DFT results

At the optB86b-vdW level, Al1 Ni1 P1 (P4/nmm) shows a unit cell volume (Z = 2) of 79.58 Å³. At the r²SCAN level, Cu2 O6 Ru1 W1 (R-3) shows a unit cell volume (hexagonal axes) of 313.2 Å³, a number of formula units Z of 3 and a volume per atom of 10.44 Å³.